Simulation summary

Mo1 Si4 V1 in C2/m
functional: PET-OMAD-S (machine-learned potential)
cell volume V (Z = 2): 154.8 Å³
volume per atom: 12.90 Å³

Bi1 Cl1 Hg1 Zn1 in P3m1
functional: LDA
unit-cell volume: 118.3 Å³
number of atoms in the cell: 4

Al2 B2 N3 P1 in P3m1
functional: PBEsol
volume of the conventional unit cell: 78.49 Å³
number of atoms in the cell: 8

Ba4 Bi2 S1 in Pbam
functional: r2SCAN+rVV10
volume of the conventional unit cell: 612.4 Å³
number of formula units Z: 2

As1 Ga1 Ti4 in I422
functional: r²SCAN
cell volume V: 193.3 Å³
number of atoms in the cell: 12

Cu (copper) in Fm-3m
functional: r2SCAN0
unit-cell volume: 46.52 Å³
number of atoms in the cell: 4

As3 Cd2 Rb1 Zn2 in P-4m2
functional: PBEsol
cell volume (8 atoms): 193.7 Å³

Ag1 Te1 Tl1 in Pnma
functional: r²SCAN
unit cell volume (Z = 4): 342.1 Å³

Co1 Hf1 P1 in P-6m2
functional: PBEsol
volume of the conventional unit cell (3 atoms): 41.86 Å³
volume per atom: 13.95 Å³

Br6 Cs1 Tl1 Zr1 in R3
functional: rVV10
cell volume V (hexagonal axes): 907.7 Å³
number of atoms in the cell: 27
volume per atom: 33.62 Å³

H9 Li2 Re1 in Cm
functional: r²SCAN
cell volume (72 atoms): 586.8 Å³
volume per atom: 8.150 Å³

Li2 O7 P2 Pd1 in Imma
functional: r²SCAN
unit cell volume (Z = 4): 597.6 Å³
volume per atom: 12.45 Å³